When Ra2PoBr2 (P-3m1) is calculated with r²SCAN+rVV10, the effective mass of holes in the a–b plane is 1.8 m_0 and the m*_h,∥c is 26 m_0.